First-principles data

rMGGAC predicts that tetragonal ordered ZnS0.6Te0.4 (I-4m2) has a theoretical E_g (direct) of 2.197 eV.

r²SCAN with HSE06 band edges predicts that a titanium-on-aluminum substitution in cubic Ca3Al2Si3O12 (Ia-3d) has a (+1/0) level relative to the valence band maximum of 4.06 eV, a (+1/0) level's depth below the conduction band minimum of 3.01 eV, a (0/-1) level relative to the valence band maximum of 6.16 eV and a (0/-1) level's depth below the conduction band minimum of 0.90 eV.

r²SCAN+U predicts that monoclinic Gd4U2O11 (C2) has a volume per atom of 14 Å³/atom.

DFT-r2SCAN predicts that orthorhombic V2RuIr (Amm2) has a volume dependence of the magnetic moment, ∂ln m/∂ln V of 6.52 and a hydrostatic bulk modulus of 270 GPa.

r²SCAN+rVV10 predicts that rhombohedral SnBiAs2 (R-3m) has a C11 of 116 GPa, a C12 of 42.5 GPa, a C13 of 57.0 GPa, a C33 of 108 GPa, a C44 of 52.4 GPa and a C14 of 20.0 GPa.

DFT-r2SCAN predicts that hexagonal LaPt4Al6 (P-6m2) has a width of the hyperbolic region of 0.00 eV and a mean imaginary part of the interband dielectric function from 800 to 2500 nm of 42.

DFT-HSE06 predicts that monoclinic SrCoTeO5(010) (C2/c) (9.4 Å film) has an E_vac − E_CBM of 3.1 eV.

HISS predicts that monoclinic InGeS3 (C2/m) (-3% biaxial strain in the (001) plane) has a theoretical electronic band gap of 2.4 eV.

DFT-r2SCAN gives orthorhombic LaC6N9 (Cmcm) a minimum C–N interatomic distance of 1.17 angstrom and a minimum La–N interatomic distance of 2.58 angstrom.

r²SCAN+rVV10 predicts that rhombohedral Zr4O(11-26) (R-3) has a surface energy of 2.0 J m-2.

HSE06 with spin–orbit coupling gives PtSi3As2 (P1) a Seebeck coefficient α (undoped, direction of maximum σ, T = 600 K) of -408 μV K⁻¹, a Seebeck coefficient α (undoped, direction of maximum σ, T = 900 K) of -300 μV K⁻¹, a Seebeck coeff. (intrinsic, 2nd most conductive direction, 600 K) of 163 μV K⁻¹, a thermoelectric power of the undoped crystal along its least conducting principal axis at 600 K of -319 μV K⁻¹ and a thermoelectric power of the undoped crystal along its least conducting principal axis at 900 K of -244 μV K⁻¹.

a learned potential, on slabs that it relaxed and DFT didn't predicts that monoclinic Ni5SiO7 (C2/m) has a Wulff-averaged surface energy from slabs optimized by a machine learning interatomic potential without DFT relaxation of 0.93 J m-2, a relative area of the predominant {hkl} family on the equilibrium crystal shape (ECS), from MLIP-optimized slabs without DFT reoptimization of 59 %, an equilibrium crystal shape (ECS) flatness (slabs relaxed by ML potential, not DFT) of 2.66, a Wulff shape elongation (MLIP-relaxed slabs, no DFT relaxation) of 1.13 and a sphericity Ψ of the Wulff construction from slabs optimized with a machine-learned interatomic potential and not with DFT of 0.73.

BEEF-vdW predicts that monoclinic Hg2Zn2Se3Te (Cm) has a volume per atom of 29 Å³/atom.

DFT-r2SCAN predicts that Hf3Ga (Pm-3m) has a bare plasma frequency ω_pl of 3.97 eV, a Fermi-surface rms average of v_F of 4.14 ×10⁵ m/s and a resistivity–mean free path product (ρλ) of 13.2 ×10⁻¹⁶ Ω m².

DFT (LDA) predicts that cubic CoSn2 (Fm-3m) has an electronic DOS in a window of about ±0.4 eV centered on the Fermi energy of 0.632 states/eV per atom.

DFT-HSE06 predicts that tetragonal LiGa2SbSe2 (I-4m2) has a theoretical E_g (direct) of 0.91 eV.

DFT-PBEsol predicts that an indium-on-vanadium substitution in alpha-TeVO4 (P21/c) (1 in 8) has a total spin magnetic moment of the cell of 6 μ_B and a maximum local spin moment of 0.776 μ_B.

DFT-r2SCAN predicts that rhombohedral Zr2ZnN (R-3m) has a CIE L* of 80, a CIELAB red-green coordinate a* of -4, a colour coordinate b* of 10 and a CIELAB chroma of 10.

DFT-r2SCAN predicts that monoclinic HfTi2Ni2Pd2As4 (Pm) has a ⟨q_Bader⟩(Hf) of 1.71 e, a ⟨q_Bader⟩(Ti) of 1.47 e, a ⟨q_Bader⟩(Ni) of -0.18 e, a ⟨q_Bader⟩(Pd) of -0.45 e and a ⟨q_Bader⟩(As) of -0.85 e.

DFT-r2SCAN gives monoclinic Na3Sr2RuO6 (C2/m) a minimum Ru–O interatomic distance of 1.99 angstrom, a minimum Na–O interatomic distance of 2.30 angstrom and a minimum Sr–O interatomic distance of 2.45 angstrom.

DFT-r2SCAN gives BaV2SiO8 (P-3) a static ε_r of 10.

r²SCAN+rVV10 predicts that TiN(100) [Fm-3m]/Nb3B2(100) [P4/mbm] has a W_sep of 2.26 J m-2, a shortest nearest-neighbour distance across the interface of 2.23 angstrom and a contact potential difference Φ(TiN) − Φ(Nb3B2) of -1.08 eV.

DFT-r2SCAN gives monoclinic BiInS2(11-1) (P21/m) a surface ionisation energy of 5.1 eV.

DFT-r2SCAN gives monoclinic PbSeO3 (P21/c) an energy above the hull (EAH) of 0.0 meV/atom, an atomisation energy per atom of 3.89 eV/atom, a volumetric mass density of 6.91 g/cm3 and a formation energy per atom including spin-orbit coupling of -1.046 eV/atom. Experimentally, PbSeO3 (molybdomenite, P21/m) has a density of 7.07 g/cm³. Experimentally, PbSeO3 (monoclinic, P21/m) has a formation enthalpy of -537.6 kJ/mol (298 K).